Computed values

Crystal; Symmetry; Theory; Result
hexagonal Zr2Si (dizirconium silicide); P63/mmc, hexagonal; DFT-PBEsol; "volume of the unit cell 110.5 Å³; number of formula units Z 2; volume per atom 18.42 Å³"
tetragonal ordered Hf0.4Ti0.6N; I4/mmm, tetragonal; DFT-PBEsol; volume of the unit cell (20 atoms) 204.8 Å³